When the (110) surface plane of tetragonal Mo₂Cr intermetallic in I4/mmm (slab thickness = 10.9 Å) is calculated with r2SCAN (remark: doubtful: it includes the strain energy of another functional's geometry), the specific surface energy is 2.99 J/m². When the (110) surface plane of hafnium zirconium oxide (HfZrO₄) in I4₁/a (slab thickness = 7.1 Å) is calculated with MACE-MPA-0 (machine-learned potential), the specific surface energy is 0.89 J/m². We ran r2SCAN on the (210) surface plane of orthorhombic ErPt intermetallic in Pnma and found that its specific surface energy is 1.20 J/m². When the (111) surface plane of cubic LiPt₂ intermetallic in Fd-3m (another termination) is calculated with PBE, the specific surface energy is 1.16 J/m². We ran revPBE on the (001) surface plane of cubic Ta in Pm-3n (slab thickness = 8.5 Å) (remark: doubtful: it includes the strain energy of another functional's geometry) and found that its specific surface energy is 2.63 J/m². Experiment gives Ta (bcc, Im-3m) a mean surface energy of 2.8 J/m². We ran r2SCAN+rVV10 on the (001) surface of U2V2O11 in C2/m and found that its specific surface energy is 0.51 J/m². When the (001) surface plane of rock-salt HfN (slab thickness = 6.7 Å) is calculated with r2SCAN, the specific surface energy is 1.64 J/m². We ran r2SCAN+rVV10 on the (001) surface of MgH2F4 in Pnnm and found that its specific surface energy is 0.45 J/m².